Computed values

Q: What does HSE06 give for tetragonal SrRhZn (space group P4/nmm)?
A: The density of states within about 0.2 eV of the Fermi level is 0.375 states/eV per atom.

Q: What does HSE06 give for tetragonal ZrV₂Al₂ (space group P4/mbm) (constrained to the ZrTi₂Al₂ lattice)?
A: The density of states within about 0.2 eV of the Fermi level is 0.700 states/eV per atom.

Q: What does LDA give for tetragonal SrMg₂InGe (space group I4mm)?
A: The density of states within about 0.2 eV of the Fermi level is 0.271 states/eV per atom.

Q: What does WC give for tetragonal Al₄Ni₃Ag (space group P4̄m2)?
A: The density of states within about 0.2 eV of the Fermi level is 0.347 states/eV per atom.

Q: What does PBEsol give for trigonal Ag₂TlGaO₄ (space group P3̄m1)?
A: The density of states within about 0.2 eV of the Fermi level is 0.219 states/eV per atom, the shear modulus (Hill average) is 26.17 GPa, the Young's modulus (Hill average) is 73.34 GPa, the elastic constant C11 is 151.8 GPa, the elastic constant C12 is 82.67 GPa and the elastic constant C13 is 91.86 GPa.

Q: What does LDA give for tetragonal ScZrV₂Sb₂ (space group I4mm)?
A: The density of states within about 0.2 eV of the Fermi level is 0.508 states/eV per atom.

Q: What does HSE06 give for Ir3Ru4 (space group Imm2)?
A: The density of states within about 0.2 eV of the Fermi level is 0.731 states/eV per atom.

Task: estimate the LDA+SOC result for Mo5Ru (space group P4/mmm).
Answer: density of states within about 0.2 eV of the Fermi level 1.065 states/eV per atom